Sr8TlIn2 (C2/m) by DFT (r2SCAN) → hull distance 0.0 meV/atom, E<sub>coh</sub> 2.30 eV atom⁻¹, total density of states (TDOS) at E<sub>F</sub> 0.30 per eV per atom, γ<sub>bare</sub> 7.7 mJ/(mol K²), mass per unit volume 4.14 g/cc, SOC-corrected formation energy -0.380 eV atom⁻¹
Rb<sub>3</sub>CaAs<sub>2</sub>O<sub>6</sub> (P-3m1) by DFT (r2SCAN) → hull distance 64 meV/atom, E<sub>coh</sub> 4.19 eV atom⁻¹, total density of states (TDOS) at E<sub>F</sub> 0.38 per eV per atom, γ<sub>bare</sub> 10.8 mJ/(mol K²), mass per unit volume 3.90 g/cc
YZrCo2 (P4/mmm), (110) surface, 4.5 Å film by PBEsol+DMFT → γ<sub>el</sub> 14.524 mJ/(mol K²)
Ca<sub>2</sub>Co<sub>2</sub>O<sub>5</sub> (P4/mmm) by PBEsol+DMFT (remark: not the ground state) → γ<sub>el</sub> 142.11 mJ/(mol K²)